{"formula": "N5Nb2Ta3", "sg": "P-6m2", "xc": "hybrid DFT (HSE06)", "heat of formation [eV per atom]": -1.29}
{"formula": "AlP2Sc6Se3", "sg": "C2/m", "xc": "DFT (r2SCAN)", "Se 4p orbital occupancy per atom": 4.8, "occupied Se 4p band centre relative to EF [eV]": -4.60}